compound & space group & system & method & remark & result \\
\hline
rhombohedral LAO & #167 & nearest-neighbor Vac_Al–H_i pair & r²SCAN & the host may rearrange around v_Al–H_i(0); the host may rearrange around v_Al(-1); a level of v_Al–H_i may be missing & binding energy (positive if they attract) (v_Al(-1) + H_i(+1) → v_Al–H_i(0)) 2.12 eV \\
o-hafnia & #29 & nearest-neighbor Al_Hf–Y_Hf pair & HSE & - & binding energy (positive if they attract) (Al_Hf(0) + Y_Hf(0) → Al_Hf–Y_Hf(0)) 1.34 eV; binding energy (positive if they attract) (Al_Hf(-1) + Y_Hf(-1) → Al_Hf–Y_Hf(-2)) -0.01 eV \\
monoclinic zirconium dioxide & - & nearest-neighbor Sr_Zr–Vac_O pair & PBE0 & the host may rearrange around Sr_Zr–v_O(+2); the host may rearrange around Sr_Zr(0) & binding energy (positive if they attract) (Sr_Zr(0) + v_O(+2) → Sr_Zr–v_O(+2)) 0.94 eV \\
alpha-quartz silica & #154 & nearest-neighbor Al_Si–N_O pair & r²SCAN & - & binding energy (positive if they attract) (Al_Si(0) + N_O(+1) → Al_Si–N_O(+1)) 1.12 eV; binding energy (positive if they attract) (Al_Si(0) + N_O(0) → Al_Si–N_O(0)) 1.19 eV; binding energy (positive if they attract) (Al_Si(-1) + N_O(0) → Al_Si–N_O(-1)) -0.20 eV; binding energy (positive if they attract) (Al_Si(-1) + N_O(-1) → Al_Si–N_O(-2)) -2.02 eV \\
wurtzite gallium nitride & - & nearest-neighbor Sn_Ga–Zn_Ga pair & r²SCAN & - & binding energy (positive if they attract) (Sn_Ga(+1) + Zn_Ga(-1) → Sn_Ga–Zn_Ga(0)) 0.48 eV \\
sinoite (disilicon dinitride oxide) & - & nearest-neighbor Al_Si–H_i pair & HSE & - & binding energy (positive if they attract) (Fermi level at the valence band's top) 0.44 eV; binding energy (positive if they attract) (Fermi level at mid-gap) 1.24 eV; binding energy (positive if they attract) (Fermi level at the conduction band's bottom) -0.63 eV; binding energy (positive if they attract) (between neutral defects) 4.87 eV \\
cubic gallium arsenide & - & nearest-neighbor S_As–S_As pair & HSE & - & binding energy (positive if they attract) (Fermi level at the valence band's top) -0.28 eV; binding energy (positive if they attract) (Fermi level at mid-gap) -0.28 eV \\
alpha-quartz germania & - & nearest-neighbor Si_Ge–Y_Ge pair & HSE & Si_Ge–Y_Ge can rearrange into a lower defect; Y_Ge can rearrange into a lower defect & binding energy (positive if they attract) (Fermi level at mid-gap) 0.06 eV; binding energy (positive if they attract) (Fermi level at the conduction band's bottom) 0.06 eV; binding energy (positive if they attract) (between neutral defects) 0.11 eV \\
wurtzite aluminum nitride & #186 & nearest-neighbor Y_Al–H_i pair & r²SCAN & - & binding energy (positive if they attract) (Y_Al(0) + H_i(+1) → Y_Al–H_i(+1)) 0.79 eV; binding energy (positive if they attract) (Y_Al(0) + H_i(-1) → Y_Al–H_i(-1)) 0.45 eV \\
wurtzite zinc oxide & #186 & nearest-neighbor N_O–H_i pair & PBE0 & - & binding energy (positive if they attract) (N_O(0) + H_i(+1) → N_O–H_i(+1)) 0.39 eV; binding energy (positive if they attract) (N_O(-1) + H_i(+1) → N_O–H_i(0)) 1.51 eV \\
beta-gallium(III) oxide & - & nearest-neighbor Si_Ga–Vac_O pair & HSE & Si_Ga–v_O(+3) has rearranged away from the named sites & binding energy (positive if they attract) (Fermi level at the host's own trapped hole's level) -0.53 eV; binding energy (positive if they attract) (Fermi level at mid-gap) -0.53 eV \\
beta-silicon nitride & - & nearest-neighbor P_Si–Si_N pair & HSE & P_Si–Si_N(0) can rearrange into a lower defect; P_Si–Si_N can rearrange into a lower defect & binding energy (positive if they attract) (between neutral defects) 4.76 eV \\
4H-silicon carbide & - & nearest-neighbor C_Si–Sc_Si pair & r²SCAN & - & binding energy (positive if they attract) (C_Si(0) + Sc_Si(0) → C_Si–Sc_Si(0)) 0.73 eV; binding energy (positive if they attract) (C_Si(0) + Sc_Si(-1) → C_Si–Sc_Si(-1)) 0.08 eV \\
HfZrO4 (HZO) & #7 & nearest-neighbor Al_Hf–H_i pair, ordered alloy structure & PBE0 & - & binding energy (positive if they attract) (Al_Hf(0) + H_i(+1) → Al_Hf–H_i(+1)) 0.27 eV; binding energy (positive if they attract) (Al_Hf(-1) + H_i(+1) → Al_Hf–H_i(0)) 0.80 eV; binding energy (positive if they attract) (Al_Hf(-1) + H_i(-1) → Al_Hf–H_i(-2)) 0.00 eV \\
diamond-cubic germanium & #227 & nearest-neighbor Bi_Ge–Vac_Ge pair & r²SCAN & - & binding energy (positive if they attract) (Bi_Ge(+1) + v_Ge(-2) → Bi_Ge–v_Ge(-1)) 1.65 eV; binding energy (positive if they attract) (Bi_Ge(+1) + v_Ge(-3) → Bi_Ge–v_Ge(-2)) 1.86 eV \\
cubic diamond (carbon) & - & nearest-neighbor Mg_C–Vac_C pair & HSE & Mg_C–v_C(-4) may not be converged & binding energy (positive if they attract) (Fermi level at the conduction band's bottom) 6.23 eV \\
zinc-blende gallium phosphide & - & nearest-neighbor Cd_Ga–Mg_Ga pair & HSE & - & binding energy (positive if they attract) (Cd_Ga(-1) + Mg_Ga(-1) + 2 h⁺ → Cd_Ga–Mg_Ga(0)) 0.20 eV; binding energy (positive if they attract) (Cd_Ga(-1) + Mg_Ga(-1) + h⁺ → Cd_Ga–Mg_Ga(-1)) 0.13 eV; binding energy (positive if they attract) (Cd_Ga(-1) + Mg_Ga(-1) → Cd_Ga–Mg_Ga(-2)) -0.35 eV \\
bixbyite indium(III) oxide & #206 & nearest-neighbor Si_In–H_i pair & HSE & - & binding energy (positive if they attract) (Si_In(+1) + H_i(+1) → Si_In–H_i(+2)) 0.30 eV \\
diamond cubic silicon & - & nearest-neighbor P_Si–Ni_i pair & HSE & - & binding energy (positive if they attract) (Fermi level at the valence band's top) -0.04 eV; binding energy (positive if they attract) (Fermi level at mid-gap) -0.04 eV; binding energy (positive if they attract) (Fermi level at the conduction band's bottom) -0.01 eV; binding energy (positive if they attract) (between neutral defects) -0.01 eV \\
zinc-blende indium phosphide & - & nearest-neighbor Be_In–C_P pair & HSE & - & binding energy (positive if they attract) (Be_In(-1) + C_P(-1) + h⁺ → Be_In–C_P(-1)) -0.20 eV; binding energy (positive if they attract) (Be_In(-1) + C_P(-1) → Be_In–C_P(-2)) -0.63 eV \\
hexagonal lanthana & #164 & nearest-neighbor N_O–Zr_La pair & PBE0 & the host may rearrange around N_O–Zr_La(+6); N_O–Zr_La(+6) may not be converged; the host may rearrange around N_O(+5); N_O(+5) may not be converged & binding energy (positive if they attract) (N_O(+5) + Zr_La(+1) → N_O–Zr_La(+6)) 0.49 eV \\
rock-salt magnesium oxide & - & nearest-neighbor F_O–Ti_Mg pair & r²SCAN & - & binding energy (positive if they attract) (F_O(+1) + Ti_Mg(+2) → F_O–Ti_Mg(+3)) -1.22 eV; binding energy (positive if they attract) (F_O(+1) + Ti_Mg(+1) → F_O–Ti_Mg(+2)) -0.68 eV; binding energy (positive if they attract) (F_O(+1) + Ti_Mg(0) → F_O–Ti_Mg(+1)) 0.03 eV \\
ZrSiO4 (zirconium silicate) & #141 & nearest-neighbor F_O–Y_Zr pair & r²SCAN & the host may rearrange around F_O–Y_Zr(-2); the host may rearrange around F_O(-1) & binding energy (positive if they attract) (F_O(-1) + Y_Zr(-1) → F_O–Y_Zr(-2)) -0.12 eV \\
InGaZnO4 (IGZO) & #10 & nearest-neighbor Al_Zn–Vac_Ga pair, ordered alloy structure & HSE & the host may rearrange around Al_Zn–v_Ga(+1); Al_Zn–v_Ga can rearrange into a lower defect; the host may rearrange around v_Ga(0); v_Ga can rearrange into a lower defect & binding energy (positive if they attract) (Fermi level at the valence band's top) 0.73 eV \\